Within r²SCAN+rVV10, monolayer SnSe2 on Ru(0001) (remark: the sheet didn't stay whole) is found to have a work of adhesion W_adh for rigid separation of 5.507 J m-2, an interlayer spacing at the contact of 1.889 Å, a WF of the contact of 5.109 eV and a vacuum level shift on adding the 2D layer of 0.223 eV. Within r²SCAN+rVV10, Zr(0001)/1L SnSe (remark: the sheet didn't stay whole) is found to have a work of adhesion W_adh for rigid separation of 4.14 J m-2, a WF of the contact of 4.36 eV and a vacuum level shift on adding the 2D layer of 0.239 eV. Ti(10-11)/1L α-In2Se3 (tetrahedral In down) was studied in r²SCAN+rVV10 (remark: the sheet didn't stay whole), where its work of adhesion W_adh for rigid separation equals 6.031 J m-2, its interlayer spacing at the contact equals 1.294 Å, its WF of the contact equals 4.006 eV and its vacuum level shift on adding the 2D layer equals 1.332 eV. PdTe2/1L ZrNCl was studied in r²SCAN+rVV10, where its work of adhesion W_adh for rigid separation equals 0.214 J m-2, its interlayer spacing at the contact equals 3.54 Å, its WF of the contact equals 4.79 eV and its vacuum level shift on adding the 2D layer equals 0.0173 eV. Au(110)/1L GaS was studied in r²SCAN+rVV10, where its work of adhesion W_adh for rigid separation equals 0.530 J m-2, its interlayer spacing at the contact equals 2.59 Å, its WF of the contact equals 5.03 eV and its vacuum level shift on adding the 2D layer equals -0.809 eV. Within r²SCAN+rVV10, Ti3C2Cl2/1L SnS2 is found to have a work of adhesion W_adh for rigid separation of 0.233 J m-2, an interlayer spacing at the contact of 3.362 Å, a WF of the contact of 4.504 eV and a vacuum level shift on adding the 2D layer of 0.697 eV. Within r²SCAN+rVV10, Os(0001)/1L PdSe2 (remark: the sheet didn't stay whole) is found to have a work of adhesion W_adh for rigid separation of 3.492 J m-2, an interlayer spacing at the contact of 2.166 Å, a WF of the contact of 5.418 eV and a vacuum level shift on adding the 2D layer of -0.172 eV. Within r²SCAN+rVV10, Cu(110)/1L GaSe is found to have a work of adhesion W_adh for rigid separation of 0.716 J m-2, an interlayer spacing at the contact of 2.323 Å, a WF of the contact of 4.484 eV and a vacuum level shift on adding the 2D layer of -0.463 eV. Within r²SCAN+rVV10, Sb(01-12)/1L arsenene is found to have a work of adhesion W_adh for rigid separation of 0.357 J m-2, an interlayer spacing at the contact of 3.35 Å, a WF of the contact of 4.21 eV and a vacuum level shift on adding the 2D layer of 0.0857 eV. monolayer α-In2Se3 (octahedral In down) on Sc(0001) was studied in r²SCAN+rVV10 (remark: the sheet didn't stay whole), where its work of adhesion W_adh for rigid separation equals 7.19 J m-2, its interlayer spacing at the contact equals 1.29 Å, its WF of the contact equals 3.56 eV and its vacuum level shift on adding the 2D layer equals 0.620 eV. Within r²SCAN+rVV10, monolayer GaTe on ZrSiTe is found to have a work of adhesion W_adh for rigid separation of 0.242 J m-2, an interlayer spacing at the contact of 3.73 Å, a WF of the contact of 4.88 eV and a vacuum level shift on adding the 2D layer of -0.0643 eV. Ta(111)/1L ZrNCl was studied in r²SCAN+rVV10, where its work of adhesion W_adh for rigid separation equals 0.979 J m-2, its interlayer spacing at the contact equals 2.32 Å, its WF of the contact equals 3.91 eV and its vacuum level shift on adding the 2D layer equals 0.608 eV.